DFT results

r2SCAN meta-GGA run on Y3RuIn5 (P-62m) finished: B_0 = 74 GPa
r2SCAN meta-GGA run on phenacite-type lithium tungsten oxide finished: B_0 = 47 GPa